Computed values

InBSb2 (P3m1); DFT-PBEsol; unit-cell volume (4 atoms) 101.2 Å³; volume per atom 25.30 Å³
orthorhombic germanium monosulfide (Pnma); DFT (LDA); unit-cell volume 151.4 Å³; number of atoms in the cell 8
sodium calcium phosphide (NaCaP) (P4/nmm); DFT-PBEsol; unit-cell volume (Z = 2) 135.0 Å³
SnSiGe2 (P-4m2); DFT-r2SCAN; unit-cell volume 99.10 Å³; number of formula units Z 1
ordered Zn0.25Cd0.75Te (R3m); DFT-PBEsol; unit-cell volume (hexagonal axes) 781.7 Å³; number of atoms in the cell 24
Cu8SeO3 (F-43m); r²SCAN+D4; unit-cell volume (48 atoms) 719.3 Å³
lutetium iridium hydride (Lu2IrH2) (I4/mmm); DFT-r2SCAN; unit-cell volume (10 atoms) 136.3 Å³; volume per atom 13.63 Å³
Sn2Li2TlCsS4 (Cm); MACE-MPA-0 (machine-learned potential); unit-cell volume 593.3 Å³; number of atoms in the cell 20
CrB-type scandium monosilicide (Cmcm); DFT-PBEsol; unit-cell volume (Z = 4) 141.3 Å³
Al2B2N3P (P-6m2); rev-vdW-DF2; unit-cell volume 121.3 Å³; number of atoms in the cell 8
titanium iron ruthenium silicide (Ti3Fe5RuSi3) (Imm2); DFT-PBEsol; unit-cell volume 276.0 Å³; number of formula units Z 2
potassium thallium selenide (KTlSe2) (I4/mcm); DFT (LDA); unit-cell volume 434.4 Å³; number of atoms in the cell 16
calcium nickel arsenide (CaNiAs2) (P21/m); DFT-r2SCAN; unit-cell volume (8 atoms) 155.0 Å³
ZrPtS4 (P2/m); PET-OMAD-S+D3(BJ) (machine-learned potential); unit-cell volume (6 atoms) 110.2 Å³; volume per atom 18.36 Å³
hafnium tungsten aluminum nitride (HfW2AlN4) (P3m1); PET-OMat-S (machine-learned potential); unit-cell volume (8 atoms) 98.10 Å³; volume per atom 12.26 Å³
intermetallic HfAuNiCu (Pmmm); MS-PBEl; unit-cell volume (Z = 1) 59.66 Å³
intermetallic ZrNiGa (P63/mmc); OFR2; unit-cell volume 93.37 Å³; number of formula units Z 2
C10H4F2O2Te (Pnma); r²SCAN+D3(BJ); unit-cell volume (Z = 4) 923.8 Å³
barium yttrium cobalt oxide (BaYCo2O5) (P4mm); r²SCAN+U; unit-cell volume (Z = 2) 228.4 Å³; volume per atom 12.69 Å³
Hf2GeTiO8 (P-42m); DFT-PBE; unit-cell volume (Z = 1) 126.1 Å³
lithium vanadium fluoride (Li2V5F12) (R-3); DFT-PBE; unit-cell volume (hexagonal axes) 678.9 Å³; number of formula units Z 3; volume per atom 11.91 Å³
TeO2Cl2 (P4/mmm); r²SCAN+D3(BJ); unit-cell volume (5 atoms) 112.3 Å³; volume per atom 22.45 Å³
yttrium indium sulfide (YInS3) (Cm); r²SCAN+D3(BJ); unit-cell volume (Z = 2) 252.8 Å³
manganese rhenium boride (MnReB8) (P2/m); SCAN+rVV10; unit-cell volume 76.93 Å³; number of atoms in the cell 10; volume per atom 7.693 Å³
calcite lutetium borate; DFT-r2SCAN; unit-cell volume (hexagonal axes) 340.2 Å³; number of formula units Z 6; volume per atom 11.34 Å³
Lu2SrGeO6 (P21); DFT-r2SCAN; unit-cell volume (Z = 2) 243.4 Å³
intermetallic FeAg12In3 (P4/mmm); DFT-r2SCAN; unit-cell volume (16 atoms) 285.8 Å³
titanium vanadium niobium silicide (TiV2NbSi8) (Pmm2); PET-OMat-S (machine-learned potential); unit-cell volume (Z = 1) 166.7 Å³
strontium lanthanum iron oxide (Sr2LaFeO6) (Fm-3m); MACE-MPA-0 (machine-learned potential) (remark: not the ground state); unit-cell volume 581.5 Å³; number of formula units Z 4
intermetallic LuNi4Sn (F-43m); DFT-r2SCAN; unit-cell volume (Z = 4) 332.4 Å³
NbWRu2Ni2 (Imm2); DFT-PBEsol; unit-cell volume 162.3 Å³; number of atoms in the cell 12
Zn3Hg2S2Se3 (R3m); PBE0; unit-cell volume (hexagonal axes, 30 atoms) 725.3 Å³; volume per atom 24.18 Å³